When GdPd2Si2 (I4/mmm) is calculated with DFT-r2SCAN, the elastic stiffness constant C11 is 211 GPa, the elastic stiffness constant C12 is 72.6 GPa, the elastic stiffness constant C13 is 117 GPa, the elastic stiffness constant C33 is 228 GPa, the elastic stiffness constant C44 is 73.1 GPa and the elastic stiffness constant C66 is 46.6 GPa.
When Hf2InN (R3m) is calculated with DFT-r2SCAN, the elastic stiffness constant C11 is 293 GPa, the elastic stiffness constant C12 is 69.6 GPa, the elastic stiffness constant C13 is 101 GPa, the elastic stiffness constant C33 is 257 GPa, the elastic stiffness constant C44 is 97.5 GPa and the elastic stiffness constant C14 is -7.4 GPa.